First-principles data

compound & symmetry & functional & E$_{surf}$ [J/m^2] \\
\hline
(0 1 0)-oriented BiCs$_{3}$Te$_{3}$ surface & Pnma & r²SCAN+rVV10 & 0.22 \\